{"compound": "ScGd₃O₆", "space_group": "Cmc2₁", "method": "r2SCAN", "pressure coefficient dω/dp of the highest optical phonon [cm-1/GPa]": 3.6, "Grüneisen parameter γi of the highest-wavenumber mode": 0.80, "minimum phonon Gruneisen parameter with a low-frequency cutoff of 50 cm-1": 0.6, "bulk modulus [GPa]": 141}
{"compound": "ReCrSrO₆", "space_group": "P312", "method": "Boltzmann equation in r2SCAN", "wave-like tunneling fraction of the lattice thermal conductivity at 300 K from the Boltzmann transport equation with r2SCAN [%]": 3.87, "mean phonon Γ/ω (r2SCAN, 300 K) [%]": 1.8}
{"compound": "zinc-blende SiGe", "space_group": "F-43m", "system": "+0.75% uniaxial strain along [110]", "measured": "Si0.5Ge0.5 (alloy, amorphous): optical gap 1.43 eV (film, hydrogenated a-Si,Ge:H, about 50 at.% Ge, magnetron sputtered, Tauc plot)", "method": "PBE0", "computed VBM–CBM gap [eV]": 1.7}
{"compound": "cubic MgPd(110) deposited on monoclinic Cu₂GeS₃(010)", "method": "r2SCAN+rVV10 with HSE06 band edges", "remark": "this method failed a lab check: a barrier's change between two metals on one substrate", "n-type Schottky barrier height [eV]": 0.382, "p-type Schottky barrier height [eV]": 0.848}
{"compound": "Sc₄SrBaS₄Se₄", "space_group": "C222", "system": "under 4 GPa pressure", "method": "HSE06", "lowest zone-center optical phonon frequency (negative if imaginary) [1/cm]": -63.36}
{"compound": "Al₃Mo₂V₂", "space_group": "R3̄m", "method": "r2SCAN", "remark": "metallic, and in good metals electrons carry most of the heat", "Pugh's ductility index (B/G)": 2.91, "vl [km/s]": 6.56, "S-wave velocity VS [km/s]": 3.18, "mean sound velocity vm [km/s]": 3.58, "Debye temperature [K]": 437, "minimum phonon thermal conductivity [W/(m·K)]": 1.2}
{"compound": "C₁₂H₁₂ClCuN₄O₄S₄", "space_group": "P1̄", "method": "r2SCAN+rVV10", "absolute value of eQV_zz/h at the chlorine nucleus [MHz]": 0.495, "highest ν_NQR(Cl) [MHz]": 0.263}
{"compound": "TbN", "space_group": "Fm3̄m", "system": "evaluated at temperature T = 600 K", "method": "r2SCAN", "third- to second-order force ratio F3/F2 in percent at classical thermal displacements": 17, "percent of heat-carrying phonon scattering due to four-phonon processes": 23, "Wigner coherence term as a percentage of total κL": 3}
{"compound": "InSn₂Au", "space_group": "I4̄m2", "system": "with the lattice vectors of AuAg₂In", "method": "PBEsol", "lowest zone-center optical phonon frequency (negative if imaginary) [1/cm]": 87.60}
{"compound": "TiTeSe₂", "space_group": "Pm", "system": "uniaxial [100] strain of +3.6%", "method": "rev-vdW-DF2", "remark": "doubtful", "ΔE vs. the undeformed cell [meV per atom]": 8.239}
{"compound": "C₈H₇CoNO₅", "space_group": "P1̄", "method": "r2SCAN+rVV10", "N 2p PDOS per atom integrated over occupied states": 4.0, "normalized first moment of the occupied N 2p projected density of states about the VBM [eV]": -6.54, "H 1s PDOS per atom integrated over occupied states": 0.5, "normalized first moment of the occupied H 1s projected density of states about the VBM [eV]": -7.28, "Co 3d PDOS per atom integrated over occupied states": 7.2, "normalized first moment of the occupied Co 3d projected density of states about the VBM [eV]": -1.78}
{"compound": "brownmillerite In₂Sr₂O₅", "system": "self-trapped electron", "method": "r2SCAN", "remark": "no self-trapped carrier was found", "energy gain of the trapped state over the delocalized state [eV]": 0.00}
{"compound": "Co₂TiGe", "space_group": "Fm3̄m", "method": "PBEsol", "density of states within about 0.2 eV of the Fermi energy [states/eV per atom]": 0.419, "mean Fermi velocity ⟨vF⟩ [10⁵ m/s]": 2.534, "spin polarisation of the electronic states near the Fermi level [%]": 22.92, "maximum spin magnetic moment on a single atom [μ_B]": 1.010}
{"compound": "Fe2P-type Mn₂P", "space_group": "P6̄2m", "method": "r2SCAN", "N(EF) [per eV per atom]": 0.48}
{"compound": "NaHF₂", "space_group": "Pnnm", "method": "r2SCAN", "Na rms displacement from equilibrium along a, ⟨u_a²⟩^(1/2), at 298 K [Å]": 0.134, "RMS atomic displacement (Na, b axis, 298 K) [Å]": 0.133, "root-mean-square displacement of sodium along the c axis at 298 K [Å]": 0.136, "H rms displacement from equilibrium along a, ⟨u_a²⟩^(1/2), at 298 K [Å]": 0.162, "RMS atomic displacement (H, b axis, 298 K) [Å]": 0.166, "root-mean-square displacement of hydrogen along the c axis at 298 K [Å]": 0.172}
{"compound": "Ni₂TiSi₃(101) surface", "space_group": "I4/mmm", "system": "film 3.7 angstroms in thickness", "method": "PBEsol", "density of states within about 0.2 eV of the Fermi energy [states/eV per atom]": 0.558}